[HSE] ScTe3 (P21/m): theoretical band-gap energy (incl. SOC) = 0.00 eV
[r²SCAN] Zr4Ir2In5 (P2/m): theoretical band-gap energy (incl. SOC) = 0.00 eV
[r²SCAN] La2Ir2Cu (Immm): theoretical band-gap energy (incl. SOC) = 0.00 eV
[HSE] AlInP2 (P-4m2): theoretical fundamental gap including SOC = 2.19 eV; vs observed: Al0.5In0.5P (alloy, F-43m): smallest direct gap = 2.61 eV (film, 6e+17 carriers per cm³, p-type cladding layer in laser structure, photoreflectance)
[r²SCAN] Ba2SrPt (Pnna): theoretical band-gap energy (incl. SOC) = 0.00 eV
[r2SCAN+rVV10] CsYPtTe3 (P21/m): theoretical band-gap energy (incl. SOC) = 0.00 eV
[HSE] Ca3YSc3Te8 (R-3m): theoretical band-gap energy (incl. SOC) = 0.00 eV
[r2SCAN+rVV10] GeSb4Se4 (P-3m1): theoretical band-gap energy (incl. SOC) = 0.14 eV
[r²SCAN] epsilon-Cu3Sb: theoretical band-gap energy (incl. SOC) = 0.00 eV
[r²SCAN] Mg6IrPt5 (P2/m): theoretical band-gap energy (incl. SOC) = 0.00 eV
[r2SCAN+rVV10] Y8GeSb3Te4 (R-3m): theoretical band-gap energy (incl. SOC) = 0.00 eV
[HSE] InTa0.5Nb0.5O4 (P2/c), random alloy: theoretical band-gap energy (incl. SOC) = 4.96 eV, theoretical direct band gap = 5.13 eV, theoretical bowing constant of the band gap = 0.41 eV
[r2SCAN+rVV10] CsNpZrTe5 (Pmma): theoretical band-gap energy (incl. SOC) = 0.00 eV
[r2SCAN+rVV10] Sr2GaSnP (P21/m): theoretical band-gap energy (incl. SOC) = 0.00 eV
[HSE] MgSn3Te4 (P4/mmm): theoretical band-gap energy (incl. SOC) = 0.00 eV
[HSE] CaIn2Sb2 (R-3m): theoretical band-gap energy (incl. SOC) = 0.00 eV
[r2SCAN+rVV10] Sr2GaBi5 (I4mm): theoretical band-gap energy (incl. SOC) = 0.00 eV
[r2SCAN's bands with HSE06's correction to the gap (with spin-orbit coupling)] TaCu3Po4 (P-43m), temperature: 900, carriers: electrons, doping: 19: theoretical band-gap energy (incl. SOC) = 1.16 eV
[HSE] Ga0.633B0.367N (P63mc), random solid solution (remark: The cell didn't keep the structure that is given, since its atoms lie 0.28 Å (rms) from their sites, so its values are those of a distorted form): theoretical band-gap energy (incl. SOC) = 3.94 eV
[HSE] Y3InTe2 (Immm): theoretical band-gap energy (incl. SOC) = 0.00 eV
[r²SCAN] Sr2PtZn7 (P-4m2): theoretical band-gap energy (incl. SOC) = 0.00 eV
[r²SCAN] SrAu11Zn (C2/m): theoretical band-gap energy (incl. SOC) = 0.00 eV
[HSEsol] Cs6Ta5SbSi6S30 (P1): theoretical band-gap energy (incl. SOC) = 1.58 eV, crystal density = 3.94 g cm⁻³, E_compound − E_competing phases = 23 meV atom⁻¹
[r²SCAN] Y4Pt3Si (Pmm2): theoretical band-gap energy (incl. SOC) = 0.00 eV
[r2SCAN+rVV10] BaCdBi2 (I4/mmm): theoretical band-gap energy (incl. SOC) = 0.00 eV
[r2SCAN+rVV10] Ti2SbS6 (C2/m): theoretical band-gap energy (incl. SOC) = 0.00 eV
[r²SCAN] Sc2MgIr2 (Immm): theoretical band-gap energy (incl. SOC) = 0.00 eV
[r²SCAN] Zr7Ta (Fm-3m): theoretical band-gap energy (incl. SOC) = 0.00 eV
[r²SCAN] PtBi2S (R-3m): theoretical band-gap energy (incl. SOC) = 0.00 eV
[r²SCAN] Y3Ir2AgIn3 (P-62m): theoretical band-gap energy (incl. SOC) = 0.00 eV
[HSE] LuNb0.9Ta0.1O4 (C2/c), random solid solution: theoretical band-gap energy (incl. SOC) = 5.21 eV, theoretical direct band gap = 5.33 eV, theoretical bowing constant of the band gap = 0.55 eV
[r²SCAN] Rh4PtGa (Cmmm): theoretical band-gap energy (incl. SOC) = 0.00 eV